DFT results

Within band alignment in G0W0 (on r²SCAN's bands), O8 Pb1 Si2 Zr1(100) in I-4m2, #119 is found to have a surface G₀W₀ ionisation potential (IP) of 9.40 eV and a G0W0 electron affinity of the most stable surface of 5.86 eV.
Within band alignment in G0W0 (on r²SCAN's bands), the (100) face of cotunnite (PbCl2) in Pnma, #62 is found to have a surface G₀W₀ ionisation potential (IP) of 7.64 eV and a G0W0 electron affinity of the most stable surface of 2.88 eV.